Calculated properties

Q: What does DFT (r2SCAN) give for Ag4 Al5 (C2/m)?
A: The interband contribution to ε2 at 3 eV is 11 and the interband contribution to ε2 at 5 eV is 3.1.

Q: What does DFT (r2SCAN) give for Mg8 Sr3 Zn3 (Immm)?
A: The interband contribution to ε2 at 3 eV is 5.6 and the interband contribution to ε2 at 5 eV is 2.1.

Q: What does DFT (r2SCAN) give for Ag2 Ru1 V1 (P4/nmm)?
A: The interband contribution to ε2 at 0.5 eV is 79, the interband contribution to ε2 at 0.75 eV is 62, the interband contribution to ε2 at 1 eV is 46, the interband contribution to ε2 at 1.25 eV is 52, the interband contribution to ε2 at 1.5 eV is 31 and the interband contribution to ε2 at 2 eV is 24.

Task: estimate the DFT (r2SCAN) result for Ag2 Ca3 Mg1 (P4/mmm).
Answer: interband contribution to ε2 at 0.5 eV 35, interband contribution to ε2 at 0.75 eV 9.7, interband contribution to ε2 at 1 eV 5.5, interband contribution to ε2 at 1.25 eV 4.8, interband contribution to ε2 at 1.5 eV 5.4 and interband contribution to ε2 at 2 eV 6.7

Q: What does DFT (r2SCAN) give for Ge2 Hf2 Ir1 (C2/m)?
A: The interband contribution to ε2 at 3 eV is 17 and the interband contribution to ε2 at 5 eV is 11.

Q: What does DFT (r2SCAN) give for Mo2 Nb3 Pd1 (P4/mmm)?
A: The interband contribution to ε2 at 3 eV is 20 and the interband contribution to ε2 at 5 eV is 15.

Task: estimate the DFT (r2SCAN) result for P1 Sn3 Y5 (P6_3/mcm).
Answer: interband contribution to ε2 at 3 eV 10 and interband contribution to ε2 at 5 eV 8.8

Task: estimate the DFT (r2SCAN) result for Pd1 Pt1 Zn2 (Fm-3m).
Answer: interband contribution to ε2 at 3 eV 8.6 and interband contribution to ε2 at 5 eV 7.5

Task: estimate the DFT (r2SCAN) result for Mg1 Rh4 Sn1 Zn2 (R-3m).
Answer: interband contribution to ε2 at 3 eV 9.6 and interband contribution to ε2 at 5 eV 6.7

Q: What does DFT (r2SCAN) give for Cu5 Mg1 Zn7 (Imm2)?
A: The interband contribution to ε2 at 0.5 eV is 72, the interband contribution to ε2 at 0.75 eV is 86, the interband contribution to ε2 at 1 eV is 72, the interband contribution to ε2 at 1.25 eV is 55, the interband contribution to ε2 at 1.5 eV is 46 and the interband contribution to ε2 at 2 eV is 23.

Q: What does DFT (r2SCAN) give for Au6InO8Cl (Fm-3m)?
A: The interband contribution to ε2 at 0.5 eV is 21, the interband contribution to ε2 at 0.75 eV is 7.3, the interband contribution to ε2 at 1 eV is 2.5, the interband contribution to ε2 at 1.25 eV is 1.5, the interband contribution to ε2 at 1.5 eV is 1.5 and the interband contribution to ε2 at 2 eV is 1.5.

Task: estimate the DFT (r2SCAN) result for Ga1 Rh4 Y5 (P4/mmm).
Answer: interband contribution to ε2 at 0.5 eV 75, interband contribution to ε2 at 0.75 eV 56, interband contribution to ε2 at 1 eV 32, interband contribution to ε2 at 1.25 eV 25, interband contribution to ε2 at 1.5 eV 17 and interband contribution to ε2 at 2 eV 11